With r2SCAN+rVV10, we obtain for C14H14CuN8O12 [P-1] an electron mass (along c) of 22 m_e.
Calculations on AlSi3C3N [#160] with HSE06 with spin-orbit coupling where it matters, averaged at 300 K, over all directions yield a mean hole mass in HSE06 of 1.20 mₑ.